Calculated properties

1. P$_4$TaVW$_2$ (space group No. 187): r²SCAN cell volume V 115.8 Å³, number of formula units Z 1
2. gahnite (Al$_2$O$_4$Zn): B3LYP cell volume V (56 atoms) 538.2 Å³, volume per atom 9.610 Å³
3. CdIn$_5$ (space group No. 123): vdW-DF3-opt2 cell volume V (6 atoms) 154.5 Å³
4. Cu$_2$Nb$_3$Sn$_2$ (space group No. 123): r²SCAN volume of the unit cell (Z = 1) 132.6 Å³, volume per atom 18.94 Å³
5. In2GaSb3 (space group I-4m2): PET-OMat-S+D3(BJ) (machine-learned potential) unit cell volume (12 atoms) 394.7 Å³
6. C$_6$Cr$_{21}$Fe$_2$ (space group No. 225): GGA-PBE cell volume (116 atoms) 1170 Å³, volume per atom 10.09 Å³
7. AuGaTe$_2$ (space group No. 156): MACE-MPA-0 (machine-learned potential) unit cell volume (Z = 1) 128.1 Å³
8. Ag$_3$Sc$_3$Se$_8$V (space group No. 166): r²SCAN cell volume (hexagonal axes, 45 atoms) 1021 Å³, volume per atom 22.68 Å³